Simulation summary

r2SCAN gives LaPdO3 in R-3c a convex hull distance ΔE_hull of 62 meV atom⁻¹, an E_coh per atom of 5.44 eV atom⁻¹, a D(E_F) of 0.30 per eV per atom, a bare Sommerfeld coefficient of 3.60 mJ/(mol K²) and a density ρ of 7.58 g/cm³. PBEsol+DMFT predicts that RuAg2Cu3 in P3m1 (ε_biax = +2.4% in the (0001) plane) has a coefficient of the T-linear term in the electronic heat capacity of 14.712 mJ/(mol K²). r2SCAN predicts that Y2Rh3CuGa4 in P-4m2 has a convex hull distance ΔE_hull of 62 meV atom⁻¹, an E_coh per atom of 4.72 eV atom⁻¹, a D(E_F) of 0.60 per eV per atom, a bare Sommerfeld coefficient of 14.2 mJ/(mol K²) and a density ρ of 7.89 g/cm³. r2SCAN gives Cu2ZnGeSe2S2 in Fmm2 a S_vib(50 K) of 32.0 J/(mol K), a S_vib(100 K) of 93.6 J/(mol K), a S_vib(200 K) of 195.2 J/(mol K), a S_vib(298 K) of 266.4 J/(mol K), a S_vib(600 K) of 400.0 J/(mol K) and a S_vib(1000 K) of 500.8 J/(mol K). PBEsol+DMFT predicts that Hf2Nb2CN3 in P4/mmm has a coefficient of the T-linear term in the electronic heat capacity of 8.528 mJ/(mol K²). r²SCAN+rVV10 predicts that Hf4Bi3S in Pmmn has a convex hull distance ΔE_hull of 83 meV atom⁻¹, an E_coh per atom of 5.25 eV atom⁻¹, a D(E_F) of 0.39 per eV per atom, a bare Sommerfeld coefficient of 7.28 mJ/(mol K²), a density ρ of 11.24 g/cm³ and an E_form (SOC) of -0.569 eV atom⁻¹. r2SCAN gives Ti2Ge3 in Cmce a convex hull distance ΔE_hull of 124 meV atom⁻¹, an E_coh per atom of 4.61 eV atom⁻¹, a D(E_F) of 0.43 per eV per atom, a bare Sommerfeld coefficient of 5.10 mJ/(mol K²) and a density ρ of 6.21 g/cm³. r2SCAN gives Mg4B6O12S in I-43m a C_V at 50 K of 21 J/(mol K), a C_V at 100 K of 87 J/(mol K), a C_V at 200 K of 216 J/(mol K), a C_V at 298 K of 317 J/(mol K), a C_V at 600 K of 474 J/(mol K) and a C_V at 1000 K of 531 J/(mol K). PBEsol+DMFT predicts that CdSr2RhO5 in Immm has a coefficient of the T-linear term in the electronic heat capacity of 6.453 mJ/(mol K²). r2SCAN predicts that W8Ru in I4/mmm has a convex hull distance ΔE_hull of 102 meV atom⁻¹, an E_coh per atom of 7.69 eV atom⁻¹, a D(E_F) of 0.69 per eV per atom, a bare Sommerfeld coefficient of 14.67 mJ/(mol K²), a density ρ of 18.46 g/cm³ and an E_form (SOC) of 0.100 eV atom⁻¹. r²SCAN+rVV10 gives RbAgThSe3 in Cmcm a S_vib(50 K) of 46.8 J/(mol K), a S_vib(100 K) of 115.2 J/(mol K), a S_vib(200 K) of 206.4 J/(mol K), a S_vib(298 K) of 263.4 J/(mol K), a S_vib(600 K) of 366.6 J/(mol K) and a S_vib(1000 K) of 442.8 J/(mol K). PBEsol+DMFT predicts that PdIn in P6/mmm has a coefficient of the T-linear term in the electronic heat capacity of 2.772 mJ/(mol K²). r2SCAN predicts that La2Rh2Au in P4/mbm has a convex hull distance ΔE_hull of 27 meV atom⁻¹, an E_coh per atom of 5.21 eV atom⁻¹, a D(E_F) of 0.62 per eV per atom, a bare Sommerfeld coefficient of 7.30 mJ/(mol K²), a density ρ of 10.15 g/cm³ and an E_form (SOC) of -0.785 eV atom⁻¹. r2SCAN gives kappa-Zr9Mo4Co a S_vib(50 K) of 43 J/(mol K), a S_vib(100 K) of 162 J/(mol K), a S_vib(200 K) of 358 J/(mol K), a S_vib(298 K) of 487 J/(mol K), a S_vib(600 K) of 725 J/(mol K) and a S_vib(1000 K) of 903 J/(mol K). PBEsol+DMFT gives rock-salt VC in Fm-3m (+2.25% shear strain between [110] and [001]) a coefficient of the T-linear term in the electronic heat capacity of 3.014 mJ/(mol K²). When unstrained VC (Fm-3m) is measured, the Sommerfeld coefficient is 3.14 mJ/(mol K²) (nearly stoichiometric composition). r²SCAN+rVV10 gives Ca3GaP in Pnma a convex hull distance ΔE_hull of 86 meV atom⁻¹, an E_coh per atom of 3.47 eV atom⁻¹, a D(E_F) of 0.31 per eV per atom, a bare Sommerfeld coefficient of 3.65 mJ/(mol K²) and a density ρ of 2.69 g/cm³. r2SCAN gives Pt4CuAu in P4/mmm a convex hull distance ΔE_hull of 72 meV atom⁻¹, an E_coh per atom of 5.03 eV atom⁻¹, a D(E_F) of 1.24 per eV per atom, a bare Sommerfeld coefficient of 17.46 mJ/(mol K²), a density ρ of 19.16 g/cm³ and an E_form (SOC) of -0.031 eV atom⁻¹. r2SCAN gives Mg3GaSn4 in Pmmm a convex hull distance ΔE_hull of 146 meV atom⁻¹, an E_coh per atom of 2.63 eV atom⁻¹, a D(E_F) of 0.41 per eV per atom, a bare Sommerfeld coefficient of 7.60 mJ/(mol K²), a density ρ of 5.50 g/cm³ and an E_form (SOC) of -0.003 eV atom⁻¹. r2SCAN predicts that La4SnGe in P2_1/m has a convex hull distance ΔE_hull of 70 meV atom⁻¹, an E_coh per atom of 4.51 eV atom⁻¹, a D(E_F) of 0.78 per eV per atom, a bare Sommerfeld coefficient of 11.04 mJ/(mol K²), a density ρ of 6.52 g/cm³ and an E_form (SOC) of -0.703 eV atom⁻¹. r2SCAN gives Ca3Ni7C2 in R-3m a convex hull distance ΔE_hull of 23 meV atom⁻¹, an E_coh per atom of 4.65 eV atom⁻¹, a D(E_F) of 0.31 per eV per atom, a bare Sommerfeld coefficient of 8.8 mJ/(mol K²) and a density ρ of 5.89 g/cm³. r2SCAN gives HfMoCr in Imma a convex hull distance ΔE_hull of 53 meV atom⁻¹, an E_coh per atom of 5.19 eV atom⁻¹, a D(E_F) of 0.56 per eV per atom, a bare Sommerfeld coefficient of 3.99 mJ/(mol K²), a density ρ of 10.83 g/cm³ and an E_form (SOC) of -0.032 eV atom⁻¹. r2SCAN gives Sc12AgIn3 in P4/mmm a convex hull distance ΔE_hull of 46 meV atom⁻¹, an E_coh per atom of 3.93 eV atom⁻¹, a D(E_F) of 0.80 per eV per atom, a bare Sommerfeld coefficient of 30.1 mJ/(mol K²) and a density ρ of 4.51 g/cm³. r2SCAN predicts that Pd6AlGe in P4/mmm has a convex hull distance ΔE_hull of 69 meV atom⁻¹, an E_coh per atom of 4.49 eV atom⁻¹, a D(E_F) of 0.69 per eV per atom, a bare Sommerfeld coefficient of 12.96 mJ/(mol K²) and a density ρ of 10.46 g/cm³. r2SCAN predicts that Pt6Zn5Si in Immm has a convex hull distance ΔE_hull of 24 meV atom⁻¹, an E_coh per atom of 4.47 eV atom⁻¹, a D(E_F) of 0.20 per eV per atom, a bare Sommerfeld coefficient of 5.5 mJ/(mol K²), a density ρ of 14.97 g/cm³ and an E_form (SOC) of -0.591 eV atom⁻¹.